DFT results

La₂YPd₉ [P4/mmm, no. 123]
functional: r2SCAN meta-GGA
EFG Vzz (La): -0.75 ×10²¹ V/m²
lanthanum electric field gradient (EFG) asymmetry parameter: 0.00
La quadrupolar coupling magnitude: 3.72 MHz
highest ν_NQR(La): 0.797 MHz

CaPtZnAl2 [I4mm], (100) surface, 6.2 Å film
functional: DFT (PBEsol)
surface energy σ: 1.24 J/m²

LaAgCdP₂ [P3m1, no. 156]
functional: HSE06 hybrid DFT
theoretical Eg: 1.20 eV

FeCoSi₂ [P2₁, no. 4]
functional: r2SCAN meta-GGA
Bader partial charge averaged over Fe sites: -0.32 e
Bader partial charge averaged over Co sites: -0.47 e
Bader partial charge averaged over Si sites: 0.40 e